We ran EAM (force field) on the Fe-Pt-Pd-Ni compound Fe₃PtPd₂Ni₂ (#38) and found that its unit cell volume is 201.7 Å³ and its number of formula units Z is 2.

When the cesium calcium zinc fluoride Cs₂CaZn₃F₁₂ (#166) is calculated with DFT (r2SCAN), the cell volume (hexagonal axes) is 869.4 Å³ and the number of atoms in the cell is 54.

We ran PET-OMat-S (machine-learned potential) on MgHfZrAg (P4mm) and found that its cell volume is 84.89 Å³ and its number of atoms in the cell is 4.

We ran DFT (PBEsol) on CrIr2Zn (P4/mmm) and found that its volume of the unit cell is 52.65 Å³, its number of formula units Z is 1 and its volume per atom is 13.16 Å³.

We ran PET-MAD-S 1.6 (machine-learned potential) on MnP-type PtGe (#62) and found that its unit-cell volume (8 atoms) is 131.5 Å³ and its volume per atom is 16.44 Å³.

We ran RPBE on delafossite AgInO₂ (#166) and found that its conventional cell volume (hexagonal axes) is 190.6 Å³ and its number of formula units Z is 3.

We ran r2SCAN+rVV10 on the Mn-Fe compound MnFe₃ (#221) and found that its unit cell volume (4 atoms) is 50.63 Å³.

When HfNiAgAl (F-43m) is calculated with DFT (PBEsol), the unit cell volume is 245.4 Å³ and the number of formula units Z is 4.

When Au2CdSiSe3Te (Cm) is calculated with DFT (PBEsol), the unit-cell volume is 408.8 Å³, the number of formula units Z is 2 and the volume per atom is 25.55 Å³.

We ran PET-OMat-S (machine-learned potential) on the Ta-Rh-Au compound Ta₄Rh₃Au₅ (#8) and found that its cell volume (Z = 2) is 401.5 Å³.

We ran DFT (PBE) on Pt3ZnS6 (Cmmm) and found that its unit-cell volume is 374.5 Å³ and its number of formula units Z is 2.

When Al₅N₂As₃ (#119) is calculated with r2SCAN-L, the unit cell volume (20 atoms) is 335.1 Å³.

When Ba₂Cd₂AsSbF₂ (#99) is calculated with DFT (r2SCAN), the unit cell volume is 199.9 Å³, the number of formula units Z is 1 and the volume per atom is 24.99 Å³.

We ran optB86b-vdW on cotunnite-type PbBr₂ and found that its conventional cell volume is 364.4 Å³ and its number of formula units Z is 4.

When the cesium lithium bismuth bromide Cs₂LiBiBr₆ (#225) is calculated with hybrid DFT (HSE06), the conventional cell volume is 1424 Å³ and the number of atoms in the cell is 40.

We ran hybrid DFT (HSE06) on corundum-type Mg4Ta2O9 (P-3c1) and found that its unit cell volume (Z = 2) is 322.5 Å³.